{"formula": "HoOsB4", "sg": "Pbam", "xc": "r2SCAN", "orbital-resolved DOS at E_F for Ho 5d (eV⁻¹ per Ho atom)": 0.14, "orbital-resolved DOS at E_F for Os 5d (eV⁻¹ per Os atom)": 0.35, "orbital-resolved DOS at E_F for B 2p (eV⁻¹ per B atom)": 0.072}
{"formula": "rhombohedral F9LuSc2", "sg": "R-3", "xc": "PBEsol", "remark": "doubtful: the cell and its end members may not have kept one structure", "ΔE_mix vs. P-3m1 LuF3 and P-3m1 ScF3 [meV per atom]": 2.844}
{"formula": "AcBiO2Te", "sg": "I4mm", "xc": "r²SCAN+rVV10", "hydrogenic donor binding energy [meV]": 0.3, "effective donor Bohr radius a_D [Å]": 217.9, "ε_static (point-charge screening)": 141.1}
{"formula": "rhombohedral CaPd3Pt6Sr2", "sg": "R-3m", "xc": "r2SCAN", "C11 [GPa]": 227, "C12 [GPa]": 106, "C13 [GPa]": 91.6, "C33 [GPa]": 225, "C44 [GPa]": 47.8, "C14 [GPa]": 6.8}
{"formula": "tetragonal MgNa2Se4Sn", "sg": "I-4", "xc": "r2SCAN", "orientationally averaged effective hole mass (harmonic average) [mₑ]": 0.650}
{"formula": "rhombohedral AgAu3S2", "sg": "R-3m", "xc": "r²SCAN shifted to the HSE06 gap + spin-orbit coupling", "long-wavelength index of refraction": 2.85, "ε_∞": 8.11, "real part of the complex refractive index at 589 nm": 3.32, "double refraction at long wavelengths": 0.268, "birefringence at 589 nm": 0.473, "lowest photon energy with direct absorption coefficient α_dir ≥ 1 μm⁻¹ [eV]": 2.06}
{"formula": "Mn2FeGaO6", "sg": "P1", "case": "at 600 K", "xc": "r²SCAN+U", "median heat-carrier MFP [nm]": 12, "median heat-carrier speed [km/s]": 3.7, "median lifetime of heat-carrying phonons [ps]": 2.7}
{"formula": "cubic NiPd7", "sg": "Fm-3m", "xc": "r2SCAN", "a-axis lattice constant [Å]": 7.746, "mass density [g cm⁻³]": 11.48, "average nearest-neighbor distance [Å]": 2.739}
{"formula": "monoclinic Al2AsB2NP2", "sg": "C2", "xc": "PET-OMat-S (machine-learned potential)", "transverse sound velocity v_t of the polycrystalline aggregate [km/s]": 4.811, "Debye temperature from elastic constants [K]": 661.0}
{"formula": "hexagonal AsC2SiV4", "sg": "P-6m2", "xc": "r2SCAN", "K_0 [GPa]": 215}
{"formula": "orthorhombic Fe5HoP3", "sg": "Pnma", "xc": "r2SCAN", "shortest Fe–P distance [Å]": 2.27, "shortest Ho–P distance [Å]": 2.81}
{"formula": "tetragonal Ca3MgZn4", "sg": "P4/mmm", "xc": "r2SCAN", "density of states at the Fermi level [per eV per atom]": 0.52}
{"formula": "HfO4Zr", "sg": "Pc", "case": "F_O-Al_Zr, compositionally ordered alloy", "xc": "r2SCAN", "relative energy of the most stable configuration found at 3.53 Å separation (q = 0, closest pair set to zero) [eV]": 0.30, "relative energy of the most stable configuration found at 3.69 Å separation (q = 0, closest pair set to zero) [eV]": 0.41, "relative energy of the most stable configuration found at 4.5 Å separation (q = 0, closest pair set to zero) [eV]": 0.38, "relative energy of the most stable configuration found at 4.75 Å separation (q = 0, closest pair set to zero) [eV]": 0.42, "relative energy of the most stable configuration found at 4.79 Å separation (q = 0, closest pair set to zero) [eV]": 0.45, "relative energy of the most stable configuration found at 4.82 Å separation (q = 0, closest pair set to zero) [eV]": 0.48}
{"formula": "orthorhombic GaRuSc", "sg": "Imma", "xc": "r2SCAN", "G-modulus [GPa]": 61.2, "modulus of elasticity [GPa]": 161, "Poisson's ratio σ": 0.32, "mass density [g cm⁻³]": 7.29, "bulk modulus [GPa]": 145, "universal anisotropy": 0.66}
{"formula": "trigonal Ir2O6Sc", "sg": "P-31m", "xc": "r2SCAN", "orbital-resolved DOS at E_F for Sc 3d (eV⁻¹ per Sc atom)": 0.079, "orbital-resolved DOS at E_F for Ir 5d (eV⁻¹ per Ir atom)": 1.13, "orbital-resolved DOS at E_F for O 2p (eV⁻¹ per O atom)": 0.28}
{"formula": "Li2EuYF8", "sg": "I-4", "xc": "r2SCAN", "average Bader charge of Li [e]": 0.92, "average Bader charge of Eu [e]": 2.32, "average Bader charge of Y [e]": 2.41, "average Bader charge of F [e]": -0.82}
{"formula": "orthorhombic Cu5Ni6Rh", "sg": "Immm", "xc": "TM", "calculated E_gap [eV]": 0.0}
{"formula": "cubic Mo2O4Zn", "sg": "Fd-3m", "xc": "r²SCAN+U", "volume per atom [Å³/atom]": 12}
{"formula": "tetragonal MoPd3Pt4", "sg": "I4/mmm", "xc": "r2SCAN", "shortest Mo–Pt distance [Å]": 2.73, "shortest Pd–Pt distance [Å]": 2.73, "d_NN(Pd–Pd) [Å]": 2.77}
{"formula": "Y3CoRu2", "sg": "P4/mmm", "xc": "r2SCAN", "shortest Y–Ru distance [Å]": 2.92, "shortest Y–Co distance [Å]": 2.94}
{"formula": "alpha-Ca3N2", "case": "neutral point defect V_Ca, μ_Ca at the Ca-rich limit", "xc": "r2SCAN", "formation energy before relaxation [eV]": 5.84, "Δμ_tot [μB]": 2}
{"formula": "monoclinic Au6HfSc", "sg": "C2/m", "xc": "r2SCAN", "small-sphere absorption in water over the 400–700 nm range [μm²/μm³]": 19, "small-sphere absorption in water over the 700–1350 nm range [μm²/μm³]": 5.3}
{"formula": "hexagonal MgYZn2", "sg": "P6_3/mmc", "xc": "r2SCAN", "λ_dip (reflectance) [nm]": 420, "reflectivity at the dip wavelength [%]": 49}
{"formula": "amorphous ZrO2", "case": "Mg on Zr's site, mean over sites", "xc": "HSE06", "remark": "this method failed its lab check; a learned potential made the glass", "(0/−) level relative to the valence band maximum [eV]": 2.02, "(0/−) level's depth below the conduction band minimum [eV]": 3.19, "(−/2−) level relative to the valence band maximum [eV]": 1.08, "(−/2−) level's depth below the conduction band minimum [eV]": 4.13, "(0/2−) level relative to the valence band maximum [eV]": 1.55, "(0/2−) level's depth below the conduction band minimum [eV]": 3.66}